Computed values

| Formula | Space group | Functional | Remark | Formation energy from the elements [eV/atom] |
|---|---|---|---|---|
| monoclinic BiMg<sub>6</sub>Sb<sub>3</sub> | Cm | LAK | doubtful: it includes the strain energy of another functional's geometry | -0.25 |
| rhombohedral Sc<sub>2</sub>CuTlSe<sub>4</sub> | R3m | r²SCANh | - | -1.42 |